Simulation summary

With DFT-r2SCAN, we obtain for MoNiRu2 (space group P4/mmm) a mean Bader basin volume (Mo) of 12.6 Å³, a mean Bader basin volume (Ni) of 11.1 Å³ and a mean Bader basin volume (Ru) of 14.6 Å³.

With DFT-r2SCAN, we obtain for LaPdSbO6 (space group P-31c) a mean Bader basin volume (La) of 19.3 Å³, a mean Bader basin volume (Pd) of 10.9 Å³, a mean Bader basin volume (Sb) of 9.0 Å³ and a mean Bader basin volume (O) of 14.2 Å³.

Calculations on CoTbSi3 (space group I4mm) with DFT-r2SCAN yield a mean Bader basin volume (Tb) of 15.7 Å³, a mean Bader basin volume (Co) of 15.0 Å³ and a mean Bader basin volume (Si) of 15.6 Å³.

With DFT-r2SCAN, we obtain for Cr7Zr6 (space group C2/m) a mean Bader basin volume (Zr) of 18.6 Å³ and a mean Bader basin volume (Cr) of 17.9 Å³.